Calculated properties

Task: estimate the RPBE result for CaIrZn$_3$ (1 0 0) [P4/nmm].
Answer: OH adsorption energy (RPBE) -0.85 eV, DFT-RPBE adsorption energy E$_{ads}$ of Cl -1.56 eV and energy of adsorption of Cl minus that of OH using the Hammer–Hansen–Nørskov revised PBE (RPBE) functional -0.71 eV

Task: estimate the RPBE result for PbPt$_2$Te$_3$ (0001) [P-3m1] (remark: relaxed again to a volume 10% larger than its try's).
Answer: OH adsorption energy (RPBE) 0.37 eV, OOH adsorption energy (RPBE) 3.66 eV and DFT-RPBE adsorption energy of OH relative to that of OOH -3.286 eV